First-principles data

Compound, Symmetry, Method, Remark, Result
tetragonal Al2Pd5Y, "I4/mmm, tetragonal", r²SCAN, "metallic, and in good metals electrons carry most of the heat", electronic thermal conductivity κe at 300 K estimated using the Wiedemann-Franz law 79 W m⁻¹ K⁻¹; B/G 2.32; longitudinal acoustic velocity 5.11 km s⁻¹; vt 2.67 km s⁻¹; average elastic wave velocity vm 2.99 km s⁻¹; θD 356 K; minimum lattice thermal conductivity 0.93 W m⁻¹ K⁻¹
trigonal Nb6ErCsBr18, "P-31c, trigonal", r2SCAN+rVV10, -, ab-plane hole mass 24 m₀; hole eff. mass (c direction) 0.73 m₀